Simulation summary

Ga$_3$PAs$_2$ [Cc, No. 9] | PET-OMat-S (machine-learned potential) | cell volume V (24 atoms): 546.6 Å³
MgSiF6 [P-31c] | r2SCAN meta-GGA | cell volume V (Z = 2): 169.9 Å³ | volume per atom: 10.62 Å³